When MgAl2H8 (P2) is calculated with HSE06 hybrid DFT, the theoretical energy gap is 3.43 eV.